Simulation summary

## CsAu3Se2 in No. 164, at 300 K
r²SCAN+rVV10 results
median mean free path of heat carriers: 7.3 nm
median vg of heat-carrying phonons: 1.1 km/s
median phonon lifetime (heat-carrying modes): 6.1 ps

## Sr2CuO2Br2 in No. 139, at 300 K
r²SCAN+rVV10 results
median mean free path of heat carriers: 13 nm
median vg of heat-carrying phonons: 2.3 km/s
median phonon lifetime (heat-carrying modes): 6.1 ps

## ordered Mg0.875Cd0.0625Zn0.0625O in No. 123, at 600 K
r²SCAN results
median mean free path of heat carriers: 60 nm
median vg of heat-carrying phonons: 5.3 km/s
median phonon lifetime (heat-carrying modes): 14 ps

## MnFeTi2O6 in No. 1, at 300 K
r²SCAN+U results
median mean free path of heat carriers: 43 nm
median vg of heat-carrying phonons: 3.8 km/s
median phonon lifetime (heat-carrying modes): 9.2 ps

## Zr2S in Pnnm, at 300 K
r²SCAN results
median mean free path of heat carriers: 61 nm
median vg of heat-carrying phonons: 3.0 km/s
median phonon lifetime (heat-carrying modes): 20 ps

## RuAsO4 in I41md, at 300 K
r²SCAN results
median mean free path of heat carriers: 38 nm
median vg of heat-carrying phonons: 4.2 km/s
median phonon lifetime (heat-carrying modes): 8.3 ps

## ordered CuGa0.5Al0.5O2 in No. 164, at 600 K
r²SCAN results
median mean free path of heat carriers: 41 nm
median vg of heat-carrying phonons: 4.0 km/s
median phonon lifetime (heat-carrying modes): 10 ps

## BiCuO3 in No. 14, at 600 K
r²SCAN results
median mean free path of heat carriers: 12 nm
median vg of heat-carrying phonons: 1.7 km/s
median phonon lifetime (heat-carrying modes): 6.9 ps

## Si5O(PO4)6 in No. 148, at 600 K
r²SCAN results
median mean free path of heat carriers: 37 nm
median vg of heat-carrying phonons: 4.6 km/s
median phonon lifetime (heat-carrying modes): 6.5 ps

## ZrCuSiAs-type LaMnAsO, at 300 K
r²SCAN results
median mean free path of heat carriers: 41 nm
median vg of heat-carrying phonons: 2.4 km/s
median phonon lifetime (heat-carrying modes): 18 ps

## K2PtCl4 in No. 123, at 300 K
r²SCAN+rVV10 results
median mean free path of heat carriers: 10 nm
median vg of heat-carrying phonons: 1.6 km/s
median phonon lifetime (heat-carrying modes): 6.6 ps

## Al5Sb3Te3 in Pmm2, at 600 K
r²SCAN+rVV10 results
median mean free path of heat carriers: 22 nm
median vg of heat-carrying phonons: 1.7 km/s
median phonon lifetime (heat-carrying modes): 13 ps

## Bi2ZnMnO6 in No. 146, at 300 K
r²SCAN+U results
median mean free path of heat carriers: 36 nm
median vg of heat-carrying phonons: 2.4 km/s
median phonon lifetime (heat-carrying modes): 15 ps

## CaAl2Sb2O7 in R32, at 300 K
r²SCAN results
median mean free path of heat carriers: 35 nm
median vg of heat-carrying phonons: 2.7 km/s
median phonon lifetime (heat-carrying modes): 13 ps

## Sr2EuRuO6 in No. 14, at 300 K
r²SCAN results
median mean free path of heat carriers: 25 nm
median vg of heat-carrying phonons: 2.7 km/s
median phonon lifetime (heat-carrying modes): 7.9 ps

## AgZn3(CO3)4 in No. 5, at 300 K
r²SCAN results
median mean free path of heat carriers: 20 nm
median vg of heat-carrying phonons: 2.8 km/s
median phonon lifetime (heat-carrying modes): 5.7 ps